Q: What does DFT (r2SCAN) give for GaMg5Sn (P4/mmm)?
A: The energy above hull is 47 meV/atom, the cohesive energy is 2.23 eV/atom, the states at Fermi level is 0.26 per eV per atom, the unenhanced Sommerfeld coefficient is 4.27 mJ/(mol K²), the density is 3.34 g/cm³ and the formation energy with spin-orbit coupling is -0.136 eV/atom.

Q: What does DFT (r2SCAN) give for CrRh3Se4 (P-43m)?
A: The energy above hull is 199 meV/atom, the cohesive energy is 4.07 eV/atom, the states at Fermi level is 0.45 per eV per atom, the unenhanced Sommerfeld coefficient is 8.48 mJ/(mol K²) and the density is 6.42 g/cm³.

Q: What does DFT (r2SCAN) give for MgAu5Ge (P4/mmm)?
A: The energy above hull is 101 meV/atom, the cohesive energy is 3.38 eV/atom, the states at Fermi level is 0.34 per eV per atom, the unenhanced Sommerfeld coefficient is 5.53 mJ/(mol K²), the density is 14.03 g/cm³ and the formation energy with spin-orbit coupling is -0.141 eV/atom.

Task: estimate the r²SCAN+rVV10 result for americium(III) bromide (AmBr3) (Cmcm).
Answer: energy above hull 0.0 meV/atom, cohesive energy 3.61 eV/atom, states at Fermi level 0.11 per eV per atom, unenhanced Sommerfeld coefficient 1.00 mJ/(mol K²), density 6.80 g/cm³ and formation energy with spin-orbit coupling -1.861 eV/atom
In experiments on it, the density is 6.83 g/cm³ (PuBr3 type).

Q: What does DFT (r2SCAN) give for AgLa2Zn2 (P4/mbm)?
A: The energy above hull is 72 meV/atom, the cohesive energy is 3.01 eV/atom, the states at Fermi level is 0.81 per eV per atom, the unenhanced Sommerfeld coefficient is 9.60 mJ/(mol K²) and the density is 7.03 g/cm³.

Q: What does DFT (r2SCAN) give for CoNi2Pt (P4/mmm)?
A: The energy above hull is 14 meV/atom, the cohesive energy is 5.02 eV/atom, the states at Fermi level is 0.90 per eV per atom, the unenhanced Sommerfeld coefficient is 8.52 mJ/(mol K²), the density is 12.84 g/cm³ and the formation energy with spin-orbit coupling is -0.087 eV/atom.

Task: estimate the DFT (r2SCAN) result for Mg2Sc3 (R-3m).
Answer: energy above hull 51 meV/atom, cohesive energy 3.08 eV/atom, states at Fermi level 0.65 per eV per atom, unenhanced Sommerfeld coefficient 7.70 mJ/(mol K²) and density 2.51 g/cm³

Q: What does DFT (r2SCAN) give for Ti2MnFe (P4/mmm)?
A: The energy above hull is 18 meV/atom, the cohesive energy is 4.48 eV/atom, the states at Fermi level is 0.61 per eV per atom, the unenhanced Sommerfeld coefficient is 5.76 mJ/(mol K²) and the density is 6.58 g/cm³.